Crystal, Space group, Case, Functional, Adsorption energy of H on an anion [eV]
monoclinic Cu2Mg22MnO28(001) slab, "C2/m, no. 12", on: anion, r²SCAN+U, -1.70